Computed values

DFT-r2SCAN predicts that the Cr₅S₈ (423̄) surface (C2/m) has a specific surface energy of 0.66 J/m2. DFT-PBEsol gives the Pd₅Fe (010) surface (Cmmm) (5.7-Å-thick slab) a specific surface energy of 1.82 J/m2. PET-OMat-S (machine-learned potential) gives the Rh₃Ru (0001) surface (P6₃/mmc) (8.6-Å-thick slab) a specific surface energy of 2.15 J/m2. DFT-HSE06 predicts that the CuPdV₃ (110) surface (I4mm) (8.5-Å-thick slab) (remark: doubtful: it includes the strain energy of another functional's geometry) has a specific surface energy of 2.20 J/m2. DFT-r2SCAN predicts that the ordered Mg₀.₇₅Hg₀.₂₅O (110) surface (Pmn2₁) has a specific surface energy of 1.18 J/m2. DFT-r2SCAN gives the (10-10) surface of CaTaN2 (R-3m) (9.1 Å film) a specific surface energy of 2.24 J/m2. DFT-r2SCAN gives the ScCuBaS₃ (130) surface (Cmcm) a specific surface energy of 0.46 J/m2. DFT-r2SCAN predicts that the PbNi₆Y₁₂ (301) surface (Im3̄) has a specific surface energy of 1.26 J/m2.